Calculated properties

According to r²SCAN, Ta4Co7RuAl4 in P-43m has a cell volume V (16 atoms) of 211.6 Å³. At the r2SCAN+rVV10 level, RbSrCdCl5 in C2/c shows a cell volume V (Z = 4) of 1054 Å³ and a volume per atom of 32.93 Å³. At the r²SCAN level, Ba₂Pd₃As₅ in Ibam, no. 72 shows a cell volume V of 869.2 Å³, a number of atoms in the cell of 40 and a volume per atom of 21.73 Å³. At the SevenNet-l3i5 (machine-learned potential) level, zinc-blende ZnS in F4̄3m, no. 216 shows a cell volume V (8 atoms) of 161.9 Å³. At the r²SCAN level, MnWCoNi in Fmmm, no. 69 shows a cell volume V (Z = 8) of 371.6 Å³ and a volume per atom of 11.61 Å³. At the PBE level, PtPdCo₂ in Pmmm, no. 47 shows a cell volume V of 53.77 Å³ and a number of formula units Z of 1. At the PET-OMat-S (machine-learned potential) level, lanthanum monoantimonide in F4̄3m, no. 216 shows a cell volume V (8 atoms) of 387.4 Å³. According to r²SCAN, Ti₄AuInC₂ in P6̄m2, no. 187 has a cell volume V of 115.4 Å³ and a number of formula units Z of 1. At the PET-OMAD-S (machine-learned potential) level, CsGeClI₂ in Pmmm, no. 47 shows a cell volume V (Z = 1) of 180.1 Å³. According to r²SCAN, La₃Pt₂Zn₉ in Immm, no. 71 has a cell volume V of 532.3 Å³ and a number of formula units Z of 2. According to PBEsol, bismuth arsenide in C2/m, no. 12 has a cell volume V (Z = 4) of 217.8 Å³. At the CHGNet 0.3.0 (machine-learned potential) level, Sn₂MnReO₆ in Fm3̄m, no. 225 shows a cell volume V of 545.4 Å³ and a number of formula units Z of 4. According to EAM (force field), Ni₂CuAl₃ in P3̄m1, no. 164 has a cell volume V (Z = 1) of 81.10 Å³. At the LDA level, MgCd3STe3 in R3m shows a cell volume V (hexagonal axes) of 739.4 Å³, a number of formula units Z of 3 and a volume per atom of 30.81 Å³. At the SevenNet-0 (machine-learned potential) level, Heusler MnCo₂Si in Fm3̄m, no. 225 shows a cell volume V (16 atoms) of 178.5 Å³ and a volume per atom of 11.16 Å³. At the r2SCAN+rVV10 level, BaPb₂Cl₆ in P31c, no. 159 shows a cell volume V of 477.0 Å³ and a number of atoms in the cell of 18. According to r2SCAN+D3, BaEu₂ZnO₅ in Pnma, no. 62 has a cell volume V of 515.5 Å³ and a number of formula units Z of 4. According to r²SCAN, CdZn₅S₅Se in P3m1, no. 156 has a cell volume V (Z = 1) of 250.6 Å³. At the r²SCAN level, CoPdAs in P6̄2m, no. 189 shows a cell volume V of 120.4 Å³ and a number of atoms in the cell of 9. According to N12, Ba₂Pb₂Sb₂O in I4/mmm, no. 139 has a cell volume V (Z = 2) of 438.7 Å³. According to PET-OMAD-S (machine-learned potential), Cd₂AgAlTe₄ in I4̄2m, no. 121 has a cell volume V of 513.3 Å³, a number of atoms in the cell of 16 and a volume per atom of 32.08 Å³. At the r²SCAN level, Sr₂BiSbO₆ in R3̄, no. 148 shows a cell volume V (hexagonal axes) of 444.0 Å³ and a number of formula units Z of 3. According to PBE, CdSnSSe in P4/mmm, no. 123 has a cell volume V of 96.63 Å³ and a number of atoms in the cell of 4. According to r²SCAN, Cu₂CoSe₄ in Imma, no. 74 has a cell volume V of 516.3 Å³ and a number of formula units Z of 4. According to revTPSS, TiIn3 in I4/mmm has a cell volume V of 163.4 Å³ and a number of atoms in the cell of 8. According to r2SCAN+rVV10, rock-salt PbTe in Fm-3m has a cell volume V (Z = 4) of 273.4 Å³. According to PBEsol, Mg₃Pd₄Cd₂ in P3̄m1, no. 164 has a cell volume V (Z = 1) of 148.0 Å³. According to HSE06, Ag2Au2Al in C2/m has a cell volume V (10 atoms) of 170.3 Å³. According to r2SCANh, Sn7VO16 in C2 has a cell volume V of 551.0 Å³, a number of formula units Z of 2 and a volume per atom of 11.48 Å³. According to r²SCAN, Ni2Pt in I41/amd has a cell volume V (24 atoms) of 295.7 Å³. At the r2SCAN+rVV10 level, Zn4Sn5Sb6Te in F-43m shows a cell volume V of 1993 Å³ and a number of formula units Z of 4. According to PET-OMAD-S+D3(BJ) (machine-learned potential), In₂ScN₃ in Cmc2₁, no. 36 has a cell volume V (Z = 4) of 353.8 Å³.